First-principles data

1. TlCu3O4 (P4/mmm): r²SCAN+U+rVV10 unit cell volume 214.7 Å³, number of atoms in the cell 16
2. ScRuH3 (Pm-3m): r²SCAN+rVV10 unit cell volume (Z = 1) 42.90 Å³
3. KBiO3 (P-31c): r2SCAN unit cell volume (Z = 4) 343.8 Å³, volume per atom 17.19 Å³
4. LaBi5O9 (Cm): r²SCAN+rVV10 unit cell volume 495.9 Å³, number of formula units Z 2
5. HfZrSi2 (P4/mmm): PET-MAD-S 1.6 (machine-learned potential) unit cell volume 76.49 Å³, number of formula units Z 1, volume per atom 19.12 Å³
6. V5Cu (Cmmm): MACE-MPA-0 (machine-learned potential) unit cell volume 157.1 Å³, number of atoms in the cell 12
7. Hf4NbN5 (R-3m): PBE unit cell volume (hexagonal axes, 30 atoms) 348.9 Å³
8. CaNiF6 (R-3): PBEsol+U unit cell volume (hexagonal axes) 297.1 Å³, number of formula units Z 3, volume per atom 12.38 Å³
9. LiBaCl3 (Pnma): r²SCAN0 unit cell volume (Z = 4) 490.8 Å³
10. W2MoCrN4 (P-62m): PBEsol unit cell volume (24 atoms) 226.2 Å³, volume per atom 9.427 Å³
11. ZrNb2N3 (P4/nmm): r2SCAN unit cell volume 134.4 Å³, number of formula units Z 2
12. Cs2PF6 (Fm-3m): mBEEF unit cell volume 754.8 Å³, number of formula units Z 4, volume per atom 20.97 Å³
13. 24R-SiC (R3m): Vashishta (force field) unit cell volume (hexagonal axes) 495.4 Å³, number of atoms in the cell 48
14. Be2Cu4SnGeS8 (C2): r2SCAN unit cell volume (32 atoms) 568.1 Å³
15. AlSnTe3 (P-31m): optPBE-vdW unit cell volume 339.6 Å³, number of formula units Z 2, volume per atom 33.96 Å³
16. EuB6 (Pm-3m): LAK unit cell volume 72.73 Å³, number of formula units Z 1
17. SrMg (Pm-3m): r2SCAN unit cell volume 73.88 Å³, number of atoms in the cell 2, volume per atom 36.94 Å³
18. TbNi2BeSi (I4mm): PBE unit cell volume (Z = 2) 143.0 Å³
19. Cd2AlNO2 (Cmc21): r2SCAN unit cell volume 332.0 Å³, number of atoms in the cell 24
20. In5GeS4 (I4/m): r2SCAN unit cell volume 448.3 Å³, number of atoms in the cell 20
21. La3ZnCd (Cmcm): WC unit cell volume 568.5 Å³, number of atoms in the cell 20
22. NbAu2 (I4/mmm): optB88-vdW unit cell volume 107.3 Å³, number of formula units Z 2
23. CaPtO3 (Cmcm): rev-vdW-DF2 unit cell volume (Z = 4) 230.2 Å³, volume per atom 11.51 Å³
24. 2H-BaMnO3 (P63/mmc): SevenNet-0 (machine-learned potential) (remark: not the ground state) unit cell volume (10 atoms) 144.2 Å³